Simulation summary

r2SCAN run on H2MgO7P2 (No. 15) finished: hole effective mass along [100] = 3.9 mₑ, hole effective mass along the b axis = 4.4 mₑ
self-consistent phonons (a learned potential corrected by r2SCAN, on DFT's structure as the potential relaxed it when warm) run on chalcopyrite BeSnAs2 (I-42d) finished: dynamical stabilization temperature (SCPH, r2SCAN-corrected potential) = 0.0 K, anharmonicity score at 600 K for classical nuclei from SCPH with an r²SCAN-corrected ML potential = 0.25, lowest static phonon frequency among unit-cell-doubling modes at 600 K from SCPH using an r²SCAN-corrected interatomic potential = 59 1/cm, static SCPH frequency of the lowest zone-center optical mode at 600 K using an r2SCAN-corrected MLIP = 81 1/cm, lowest optical phonon frequency at q = 0 in the static limit, if the mode is polar, at 600 K from SCPH with a machine-learned potential corrected to r2SCAN = 81 1/cm, static ω_min in the supercell (SCPH, r2SCAN-corrected ML potential, T = 600 K) = 42 1/cm
r2SCAN run on Ca3Hf2N6Zr (No. 12), T/K = 600 finished: lattice thermal conductivity along the a axis within a single 100 nm grain = 4.2 W m⁻¹ K⁻¹, lattice thermal conductivity κ_L of an individual 100 nm crystallite along the b axis = 4.1 W m⁻¹ K⁻¹, κ_L ∥ c (within one 100 nm grain) = 2.5 W m⁻¹ K⁻¹
r2SCAN+U run on FeO8RbSe2 (No. 150) finished: convex hull distance ΔE_hull = 48 meV per atom, crystal density = 3.68 g/cm^3
r2SCAN+rVV10 run on F4InO2 (No. 12) finished: electron effective mass m* = 8.00 mₑ
r2SCAN run on ruthenium diboride (No. 59), T/K = 300 (remark: metallic, and in good metals electrons carry most of the heat; the lattice part leaves out scattering by electrons, so may be too high) finished: electronic thermal conductivity LσT at 300 K (Wiedemann–Franz) = 26 W m⁻¹ K⁻¹, lattice contribution to the thermal conductivity = 42 W m⁻¹ K⁻¹, phonon thermal conductivity of the isotopically pure crystal = 53 W m⁻¹ K⁻¹, phonon thermal conductivity κ_ph in grains of size 100 nm = 23 W m⁻¹ K⁻¹, lattice thermal diffusivity (D_lat) = 14 mm²/s, C_V/V = 3.01 MJ/(m³ K), heat-capacity-weighted mean anharmonic linewidth relative to frequency (%) = 0.39
r2SCAN+rVV10 run on B4LiN4(201) (No. 12) finished: VBM depth below vacuum = 5.07 eV
r2SCAN run on Ga2Rh4ScZn (No. 123) finished: unscreened free-carrier plasma energy ħω_p = 3.81 eV, smallest principal Drude plasma energy ħω_p = 3.71 eV, first (lowest) plasmon energy = 14.13 eV, solar absorptivity of the opaque material = 48 %, visible light transmission (VLT) through a 10 nm film = 22 %, spectral extent of optical hyperbolicity = 0.00 eV
HSE06 run on Br2K4O (No. 139) finished: calculated minimum direct band gap = 2.20 eV, calculated band gap with SOC = 2.19 eV
MACE-MPA-0 (machine-learned potential) run on Fe2Pt (Cmmm) finished: lowest zone-centre optic mode frequency (negative when imaginary) = 92.96 1/cm
r2SCAN run on pyrite-type ruthenium diselenide, T/K = 600 finished: phonon frequency at 50% of cumulative κ_lat (grain size 100 nm) = 116 1/cm, phonon frequency at 90% of cumulative κ_lat (grain size 100 nm) = 194 1/cm
r2SCAN+rVV10 run on an amorphous solid of 50.4% CaO, 27.3% Al2O3, 9.2% BaO, 2.2% Y2O3, 4.8% B2O3, 6.2% MgO by moles (remark: a learned potential made the glass) finished: volumetric mass density = 3.29 g/cm^3
r2SCAN with HSE06 band edges run on calcium hydroxychloride (No. 186), Ca interstitial (Ca(i)), growth conditions most conducive to defect formation (remark: further charges may be stable) finished: formation energy (charge +2, Fermi level at VBM) = -4.62 eV, formation energy (charge 0, Fermi level at VBM) = 4.17 eV
PET-OMat-S (machine-learned potential) run on MnPt5 (No. 65), biaxial ε_∥ = -1%, (010) plane finished: lowest zone-centre optic mode frequency (negative when imaginary) = 87.34 1/cm
r2SCAN run on Au2IrSn6 (No. 71) finished: reflectivity (450 nm) = 54 %, reflectivity (550 nm) = 66 %, reflectivity (633 nm) = 68 %, reflectivity (650 nm) = 69 %
r2SCAN run on AlCu2GaS4 (No. 82) finished: total (electronic + ionic) dielectric constant = 8.8
PBE0 run on m-hafnium oxide, oxygen–hafnium divacancy (V(O)–V(Hf)) (remark: the host may rearrange around v_Hf–v_O(0); the host may rearrange around v_Hf(-2)) finished: E_bind (positive means attraction) for V(Hf)′′ + V(O)^•• ⇌ (V(Hf)-V(O))^× = 2.63 eV
vdW-DF3-opt2 run on Ag3Au (No. 139) finished: lowest zone-centre optic mode frequency (negative when imaginary) = 94.30 1/cm
r2SCAN run on silicon(100) covered by zinc finished: interfacial energy per unit area (γ_int) = 0.85 J m-2
r2SCAN run on CsO8S2Tl (No. 148) finished: ⟨V_Bader⟩(Cs) = 36.2 Å³, ⟨V_Bader⟩(Tl) = 15.2 Å³, ⟨V_Bader⟩(S) = 3.6 Å³, ⟨V_Bader⟩(O) = 16.2 Å³
r2SCAN run on CSbSnY4 (No. 63) finished: density of electronic states at ε_F = 0.58 per eV per atom
RPBE run on Al3Hf3N(111) (No. 227) finished: ΔE_ads(CO) at the RPBE level = -1.86 eV
r2SCAN + SOC run on Cd3HgTe4 (No. 121), n-type carriers (remark: The undoped crystal's own electrons and holes change the coefficient by 10 μV/K or more up to 10¹⁸ per cm³ at 900 K, and the second set's often at heavier doping and lower temperature too. Those values hang on the gap, and on giving electrons and holes the same relaxation time. r2SCAN usually makes a gap too narrow. HSE06 gives these bands a gap of 0.87 eV) finished: maximum power factor per unit relaxation time (PF/τ) at 300 K = 0.89 ×10¹⁰ W/(m K² s), maximum power factor per unit relaxation time (PF/τ) at 600 K = 2.5 ×10¹⁰ W/(m K² s), maximum power factor per unit relaxation time (PF/τ) at 900 K = 4.7 ×10¹⁰ W/(m K² s)
r2SCAN run on K2Cm2Ti3O10 (No. 139) finished: electric field gradient V_zz at K = 1.38 ×10²¹ V/m², K-site field-gradient asymmetry parameter = 0.00, modulus of the potassium nuclear quadrupole coupling e²Qq/h = 2.01 MHz, K NQR frequency ν_NQR (highest line) = 1.00 MHz